PBEsol+U gives InRh5S8 (space group F-43m) a longitudinal e_max of 0.15 C/m2, a largest longitudinal piezoelectric charge coefficient of 1.9 pC/N, a max. shear d coefficient of 3.4 pC/N, an absolute hydrostatic piezoelectric constant d_h of 0.0 pC/N, a max. longitudinal piezo voltage constant g of 12.8 mV m/N and a maximum k_t² of 0.1 %.
r2SCAN+rVV10 and r2SCAN gives Hg2GeSe4 (space group I-4) a longitudinal e_max of 0.42 C/m2, a largest longitudinal piezoelectric charge coefficient of 9.3 pC/N, a max. shear d coefficient of 17.9 pC/N, an absolute hydrostatic piezoelectric constant d_h of 0.0 pC/N, a max. longitudinal piezo voltage constant g of 59.2 mV m/N and a maximum k_t² of 1.6 %.